TaWN$_2$ in P6$_3$/mmc, #194
functional: DFT-r2SCAN
unit-cell volume (Z = 2): 83.28 Å³

SrCo$_2$C$_2$ in I4/mmm, #139
functional: DFT-r2SCAN
volume of the conventional unit cell: 122.5 Å³
number of atoms in the cell: 10
volume per atom: 12.25 Å³

Ta$_2$GaC in R-3m, #166
functional: GAM
conventional cell volume (hexagonal axes): 171.0 Å³
number of formula units Z: 3

NbMoF6 in P4/mmm
functional: PET-OMat-S (machine-learned potential)
volume of the unit cell: 146.8 Å³
number of formula units Z: 1

ZnMn2O3 in C2/m
functional: DFT-r2SCAN
unit cell volume: 250.6 Å³
number of formula units Z: 4

HAlTeO5 in C2/c, No. 15
functional: SevenNet-0+D3(BJ) (machine-learned potential)
unit-cell volume (32 atoms): 373.4 Å³

wurtzite LiBr
functional: DFT-HSE06
unit cell volume (4 atoms): 100.8 Å³
volume per atom: 25.19 Å³

Na3Ag3Zn2NiO6 in P31m
functional: DFT-r2SCAN
conventional cell volume (Z = 1): 198.6 Å³

ordered Ta$_{1.5}$Nb$_{0.5}$O$_5$ in Cm, #8
functional: DFT-PBEsol
unit cell volume (28 atoms): 385.4 Å³

SnTaO$_3$ in C2, #5
functional: r2SCAN+D3(BJ)-ATM
volume of the conventional unit cell (Z = 4): 330.6 Å³

Cu$_5$Si$_2$S in R-3m, #166
functional: DFT-r2SCAN
unit cell volume (hexagonal axes): 687.4 Å³
number of formula units Z: 6

La$_4$Cr$_3$Ru$_3$O$_{18}$ in P-3, #147
functional: DFT-r2SCAN
unit cell volume: 342.2 Å³
number of formula units Z: 1